Calculated properties

Compound	Space group	System	Method	Result
Cu3Au-type Cu3Pt	-	under 12 GPa pressure	DFT (PBEsol)	ħω_p (directional average) 6.832 eV; (ρλ)_avg over directions 8.165 10⁻¹⁶ Ω m²
rhombohedral Sb	R-3m	under 2 GPa pressure	r2SCAN meta-GGA	ħω_p (directional average) 2.956 eV; intraband plasma frequency ω_p (E ∥ ab) 3.354 eV; bare c-axis plasma frequency ω_p,c 1.927 eV; (ρλ)_avg over directions 61.16 10⁻¹⁶ Ω m²; resistivity–mean free path product in the basal plane 48.70 10⁻¹⁶ Ω m²; out-of-plane (c-axis) ρλ product 125.3 10⁻¹⁶ Ω m²
CoO2Pt delafossite	-	+4.5% equibiaxial strain in (0001)	DFT (PBEsol)	ħω_p (directional average) 4.487 eV; intraband plasma frequency ω_p (E ∥ ab) 5.495 eV; resistivity–mean free path product in the basal plane 15.28 10⁻¹⁶ Ω m²; energy difference ΔE with respect to the unstrained lattice 51.76 meV atom⁻¹; mean in-plane stress σ_∥ (positive = tensile) 16.76 GPa